Simulation summary

Q: What does optB86b-vdW give for LaSb (No. 123) (on the lattice of PuSb)?
A: The density of states N(E) averaged over approximately EF ± 0.2 eV is 0.799 states/eV per atom and the average Fermi velocity is 3.577 10⁵ m/s.

Q: What does DFT (LDA) give for TiIrRhPt (No. 47) (-1.5% uniaxial strain along [100])?
A: The density of states N(E) averaged over approximately EF ± 0.2 eV is 0.486 states/eV per atom and the average Fermi velocity is 5.397 10⁵ m/s.

Task: estimate the DFT-r2SCAN result for Cr3Fe (No. 10).
Answer: Cr 3d PDOS at EF (states/eV/Cr atom) 0.047 and Fe 3d PDOS at EF (states/eV/Fe atom) 0.24

Task: estimate the HSE06+D3(BJ) result for NbWSSe3 (No. 156).
Answer: average volume per atom 19 Å³ per atom

Q: What does DFT-r2SCAN give for AcCd5 (No. 191)?
A: The distance between nearest cadmium atoms is 2.95 Å and the shortest Ac–Cd distance is 3.49 Å.

Task: estimate the DFT-r2SCAN result for the InOF(011) surface (No. 70) (remark: may be polar).
Answer: surface energy 1.3 J m⁻²

Task: estimate the DFT-r2SCAN result for the (0001) surface of Ni2ZrSb (P63/mmc) (ending in half a plane of Sb over Ni).
Answer: WF 4.9 eV

Q: What does r2SCAN + spin-orbit coupling give for ReTe2 (No. 2) (remark: The undoped crystal's own electrons and holes change the coefficient by 10 μV/K or more up to 10¹⁹ per cm³ at 600 K and up to 10²⁰ at 900 K, and the second set's often at heavier doping and lower temperature too. Those values hang on the gap, and on giving electrons and holes the same relaxation time. r2SCAN usually makes a gap too narrow. HSE06 gives these bands a gap of 0.81 eV)?
A: The intrinsic Seebeck coefficient at room temperature with DOS scattering is 326 μV/K, the intrinsic Seebeck coefficient at 600 K with DOS scattering is 254 μV/K and the intrinsic Seebeck coefficient at 900 K with DOS scattering is 216 μV/K.

Task: estimate the DFT-HSE06 result for NaAgHgSiSeTe3 (No. 1).
Answer: theoretical E_gap 1.0 eV

Task: estimate the r2SCAN shifted to the HSE06 gap result for Cs2Mg3H8 (No. 12).
Answer: n(0) 1.75, high-frequency dielectric constant 3.07, n at 589 nm 1.80, optical anisotropy Δn in the long-wavelength limit 0.024, refractive-index anisotropy at 589 nm 0.029 and Abbe's number 22

Task: estimate the r2SCAN+rVV10 result for MgZnTe2 (No. 31) (at 300 K).
Answer: frequency at which the normalised accumulated lattice thermal conductivity for 100 nm crystallites reaches 50% 49 cm⁻¹ and frequency at which the normalised accumulated lattice thermal conductivity for 100 nm crystallites reaches 90% 89 cm⁻¹

Q: What does r2SCAN+rVV10 give for P63/mmc AuSn(10-10) on P4/mmm PdHg(110)?
A: The interface separation energy is 1.50 J m⁻², the shortest interatomic distance across the interface is 2.55 Å and the Φ(AuSn) − Φ(PdHg) is -0.11 eV.